Simulation summary

[Boltzmann equation in r2SCAN] LaFe₆Ni₂TlSb₂₄ in R3̄, #148, temperature: 300: average lattice thermal conductivity at 300 K (r2SCAN) = 2.41 W/m·K, lowest directional κL at 300 K (r2SCAN, phonon BTE) = 2.31 W/m·K, κph anisotropy ratio (max/min, 300 K, r2SCAN-BTE) = 1.13, mean fractional phonon linewidth at T = 300 K from r²SCAN Boltzmann transport calculations = 0.81 %, wave-like tunneling fraction of the lattice thermal conductivity at 300 K from the Boltzmann transport equation with r2SCAN = 9.61 %
[Boltzmann equation in r2SCAN] chalcopyrite GaAlAs₂, temperature: 300: average lattice thermal conductivity at 300 K (r2SCAN) = 40.4 W/m·K, lowest directional κL at 300 K (r2SCAN, phonon BTE) = 40.24 W/m·K, κph anisotropy ratio (max/min, 300 K, r2SCAN-BTE) = 1.00, mean fractional phonon linewidth at T = 300 K from r²SCAN Boltzmann transport calculations = 0.30 %, wave-like tunneling fraction of the lattice thermal conductivity at 300 K from the Boltzmann transport equation with r2SCAN = 1.00 %; vs observed: Al0.5Ga0.5As (alloy, F-43m): thermal conductivity = 11 W/(m K) (alloy)